Computed values

compound & space group & case & functional & remark & ΔEf [eV/atom] & experimental value \\
\hline
CaCu₃Co₄O₁₂ & #204 & - & r2SCAN meta-GGA & - & -1.27 & - \\
GdNbO3 & P21 & - & r2SCAN meta-GGA & - & -3.26 & - \\
K₄TcO₅ & #79 & - & r2SCAN meta-GGA & - & -1.72 & - \\
La₂YSc & #160 & - & SevenNet-0 (machine-learned potential) & - & 0.06 & - \\
WMoS₄ & #187 & P-6m2 chemical order, 50% hetero-pairs & BEEF-vdW & doubtful: it includes the strain energy of another functional's geometry & -0.85 & - \\
V₄CrCo & #123 & - & r2SCAN meta-GGA & - & -0.06 & - \\
FeCoPt₂ & #8 & - & HSE06 hybrid DFT & doubtful: it includes the strain energy of another functional's geometry & -0.39 & - \\
ZnRhF6 & P-3 & - & DFT-LDA & doubtful: it includes the strain energy of another functional's geometry & -2.05 & - \\
WN2 & P6422 & - & r2SCAN meta-GGA & - & -0.30 & - \\
LaPt₂Zn & #59 & - & r2SCAN meta-GGA & - & -0.97 & - \\
U4P3Se & Pmmm & - & r2SCAN meta-GGA & - & -1.38 & - \\
AlSi₅Mo₂Ru₄ & #139 & - & DFT (PBEsol) & - & -0.56 & - \\
calcium iridate & #12 & - & r2SCAN meta-GGA & - & -1.81 & - \\
PdBi₃ & #15 & - & r2SCAN meta-GGA & - & -0.12 & - \\
beta-brass (CuZn) & - & - & r2SCAN+D4 & - & -0.11 & formation enthalpy = -23.45 kJ/mol (β′, 298 K) \\
SnGe₃Si₈ & #156 & - & r2SCAN meta-GGA & - & 0.06 & - \\
YMn₂CmO₃Te₂ & #21 & - & r2SCANh & - & -2.34 & - \\
CuTcO₄ & #63 & - & r2SCAN+U & - & -1.37 & - \\
Rb₂HfCl₂Br₄ & #12 & - & DFT (PBEsol) & - & -1.87 & - \\
Ca2RuGa3 & P63/mmc & - & r2SCAN meta-GGA & - & -0.52 & - \\
Na₂HgSnSSe₃ & #8 & - & rev-vdW-DF2 & doubtful: it includes the strain energy of another functional's geometry & -0.62 & - \\
CaAg₅ & #216 & - & DFT-LDA & doubtful: it includes the strain energy of another functional's geometry & -0.14 & - \\
Ti3Cu & Pm-3n & - & WC & - & -0.09 & - \\
Ta2Co2In & P4/mbm & - & r2SCAN meta-GGA & - & -0.10 & - \\